First-principles data

Task: estimate the r2SCAN with HSE06 band edges result for a Li atom occupying a Mg lattice site (LiMg) in MgGa2GeN4 [I-42m] (growth conditions giving the lowest defect formation energy) (remark: further charges may be stable).
Answer: formation energy with Fermi level at valence band top (charge 0) 2.58 eV and formation energy with Fermi level at valence band top (charge -1) 3.48 eV

Task: estimate the r2SCAN with HSE06 band edges result for a Sn vacancy defect (VSn) in Mg2SnGeN4 [Pmn2_1] (assuming phase equilibrium with the bulk decomposition products) (remark: further charges may be stable).
Answer: formation energy with Fermi level at valence band top (charge +4) 2.56 eV, formation energy with Fermi level at valence band top (charge +3) 2.78 eV, formation energy with Fermi level at valence band top (charge +2) 3.44 eV, formation energy with Fermi level at valence band top (charge +1) 4.95 eV, formation energy with Fermi level at valence band top (charge 0) 6.77 eV and formation energy with Fermi level at valence band top (charge -1) 8.88 eV

Task: estimate the r2SCAN with HSE06 band edges result for a Fe atom occupying a Te lattice site (FeTe) in gamma-tellurium dioxide (growth conditions giving the lowest defect formation energy).
Answer: formation energy with Fermi level at valence band top (charge -4) 14.01 eV

Q: What does r2SCAN with HSE06 band edges give for a Ga vacancy defect (VGa) in CuGaSeS [I2_12_12_1] (growth conditions giving the lowest defect formation energy) (remark: further charges may be stable)?
A: The formation energy with Fermi level at valence band top (charge 0) is 2.85 eV, the formation energy with Fermi level at valence band top (charge -2) is 3.42 eV and the formation energy with Fermi level at valence band top (charge -3) is 4.29 eV.

Q: What does r2SCAN with HSE06 band edges give for silver-site holmium in tetragonal Ag2BeGeSe4 [I-4, #82] (site 2c at 0 0.5 0.25, in the growth that favours it most) (remark: further charges may be stable)?
A: The formation energy with Fermi level at valence band top (charge +2) is 0.41 eV, the formation energy with Fermi level at valence band top (charge +1) is 1.45 eV and the formation energy with Fermi level at valence band top (charge 0) is 2.58 eV.

Task: estimate the r2SCAN+rVV10 with HSE06 band edges result for a Hg vacancy defect (VHg) in MgHg2CdTe4 [I-42m] (growth conditions giving the lowest defect formation energy).
Answer: formation energy with Fermi level at valence band top (charge +4) 2.12 eV, formation energy with Fermi level at valence band top (charge +3) 1.77 eV, formation energy with Fermi level at valence band top (charge +2) 1.61 eV, formation energy with Fermi level at valence band top (charge +1) 2.59 eV, formation energy with Fermi level at valence band top (charge 0) 1.63 eV and formation energy with Fermi level at valence band top (charge -2) 2.42 eV

Task: estimate the r2SCAN with HSE06 band edges result for a Ge atom occupying a P lattice site (GeP) in γ-manganese tetraphosphide (Wyckoff position 4a at (0.03, 0.42, 0.76), chemical potentials most favourable to the defect) (remark: further charges may be stable).
Answer: formation energy with Fermi level at valence band top (charge 0) 1.48 eV and formation energy with Fermi level at valence band top (charge -1) 1.54 eV

Q: What does r2SCAN with HSE06 band edges give for a F atom occupying a Se lattice site (FSe) in ordered ZnSe0.5S0.5 [R3m] (growth conditions giving the lowest defect formation energy)?
A: The formation energy with Fermi level at valence band top (charge +1) is -0.34 eV, the formation energy with Fermi level at valence band top (charge 0) is 2.12 eV and the formation energy with Fermi level at valence band top (charge -1) is 3.79 eV.